Calculated properties

Calculations on SrMg<sub>2</sub>Hg<sub>2</sub> in I4/mmm with MACE-MPA-0 (machine-learned potential) yield a unit cell volume (10 atoms) of 269.9 Å³ and a volume per atom of 26.99 Å³. Calculations on HfZrSi<sub>2</sub> in Pmc2<sub>1</sub> with PBEsol yield a unit cell volume of 135.8 Å³ and a number of atoms in the cell of 8. With HSE06, we obtain for SrGaTaO5 in C2/c a unit cell volume (32 atoms) of 439.7 Å³ and a volume per atom of 13.74 Å³. With r2SCAN, we obtain for Sr<sub>2</sub>MgSi<sub>2</sub>O<sub>7</sub> (strontium magnesium disilicate) in P-1 a unit cell volume (24 atoms) of 307.9 Å³.